First-principles data

[r2SCAN+rVV10] TaBS (space group P-3m1): layer thickness between outermost atomic planes = 6.39 Å, strain ε of the layer when freed from the bulk = 0.0 %, layer-to-layer distance in the crystal = 9.50 Å, min. interlayer contact length = 3.62 Å